Calculated properties

RuGe [Pm-3m] was studied in hybrid DFT (HSE06), where its cell volume V equals 26.93 Å³ and its number of formula units Z equals 1.

Within DFT (r2SCAN), SnMg3 [I4/mmm] is found to have a unit-cell volume of 179.1 Å³, a number of formula units Z of 2 and a volume per atom of 22.39 Å³.

Within vdW-DF2, Cd2Tl3Cl7 [I4/mmm] is found to have a cell volume V of 760.0 Å³, a number of atoms in the cell of 24 and a volume per atom of 31.67 Å³.

NbP (niobium phosphide) [I41md] was studied in DFT (r2SCAN), where its cell volume equals 127.8 Å³, its number of atoms in the cell equals 8 and its volume per atom equals 15.97 Å³.

Ac2SeO6 [Fm-3m] was studied in DFT (r2SCAN), where its unit-cell volume (Z = 4) equals 483.5 Å³ and its volume per atom equals 13.43 Å³.

Within DFT (PBEsol), LaP2O4I [P4/mmm] is found to have a volume of the conventional unit cell of 120.4 Å³, a number of atoms in the cell of 8 and a volume per atom of 15.05 Å³.

Within DFT (PBEsol), Ga2PdLi [Fm-3m] is found to have a unit cell volume (Z = 4) of 224.9 Å³.

Within GAM, Ta5Se4 [I4/m] is found to have a volume of the conventional unit cell (Z = 2) of 330.7 Å³.

VO [Pmmn] was studied in DFT (r2SCAN), where its unit-cell volume equals 38.88 Å³, its number of formula units Z equals 2 and its volume per atom equals 9.720 Å³.

Within DFT (r2SCAN), Zr3Ge2 [P4/mbm] is found to have a conventional cell volume (Z = 2) of 195.0 Å³.

PbZrO3 [R-3c] was studied in hybrid DFT (HSE06), where its unit cell volume (hexagonal axes, 30 atoms) equals 422.4 Å³.

Within HISS, Zr3Sn [Pm-3m] is found to have a unit cell volume of 89.08 Å³ and a number of formula units Z of 1.

TaInS2 [P-6m2] was studied in r2SCAN+rVV10, where its unit cell volume (Z = 1) equals 81.96 Å³ and its volume per atom equals 20.49 Å³.

thenardite-type cadmium orthosilicate was studied in r2SCAN+D3, where its unit-cell volume (56 atoms) equals 692.7 Å³ and its volume per atom equals 12.37 Å³.

Al2SbBr [Cm] was studied in PBE+D3(BJ), where its cell volume V (24 atoms) equals 666.4 Å³.

Within rVV10, MgSn3O4 [P4mm] is found to have a cell volume (8 atoms) of 146.6 Å³.

Within DFT (r2SCAN), In2ZnSiN4 [I-42m] is found to have a unit cell volume (16 atoms) of 203.8 Å³.

Ca2BCN [Cmcm] was studied in DFT (r2SCAN), where its unit-cell volume (20 atoms) equals 289.4 Å³.

CrTi2O5 [Cmcm] was studied in DFT (r2SCAN), where its unit cell volume equals 362.2 Å³ and its number of atoms in the cell equals 32.

Within r2SCAN+rVV10, Ni10SnSiSe4 [Cmmm] is found to have a volume of the unit cell of 468.0 Å³, a number of formula units Z of 2 and a volume per atom of 14.62 Å³.

Within DFT (r2SCAN), Al5NiTaTi [Pmm2] is found to have a unit cell volume (Z = 1) of 118.2 Å³.

AlNiCoTi [Pmmm] was studied in PET-OMat-S (machine-learned potential), where its unit cell volume (Z = 1) equals 50.56 Å³.

Within DFT (PBEsol), SiSn [Fm-3m] is found to have a unit cell volume of 173.7 Å³ and a number of formula units Z of 4.

CaC2N2S2 [C2/c] was studied in hybrid DFT (HSE06), where its cell volume V (28 atoms) equals 497.0 Å³.